V₂IrB₂ (031) surface in Pnnm, No. 58 | r2SCAN | surface energy σ: 3.00 J/m2
cubic Mo₃Ga(110) deposited on monoclinic MgWO₄(010) | r2SCAN+rVV10 (remark: this method failed a lab check: work of separation) | work of separation per unit area: 1.48 J/m2
La3AuN in P4/mbm | r2SCAN+rVV10 | average volume per atom: 25.1 Å³/atom
Au in Pt at 550 K | r2SCAN | strongest segregation energy: -0.383 eV | excess volume per solute atom: 1.98 Å³
ZnMnF₆ in R3̄, No. 148 | r2SCAN+U | B/G ratio: 1.07 | vl: 4.43 km s⁻¹ | transverse wave speed cT: 2.86 km s⁻¹ | average sound velocity: 3.14 km s⁻¹ | Debye temperature TD: 412 K | minimum lattice thermal conductivity κ_min: 1.1 W/(m·K)
glassy Co₈₁B₁₉ (at.%) | r2SCAN (remark: a learned potential made the glass) | volumetric mass density: 8.410 g/cc | average CN: 12.16 | average bond distance: 2.405 Å | energy of formation ΔEf: 0.044 eV atom⁻¹
CuScTe2 in P2/m | r2SCAN+rVV10 | real part of the dielectric constant at a wavelength of 633 nm: 8.7 | imaginary part of the dielectric function at 633 nm: 12
Al5As2Sb3 in R3m | PBEsol | lowest Γ-point phonon frequency excluding acoustic modes (imaginary reported as negative): 38.23 cm⁻¹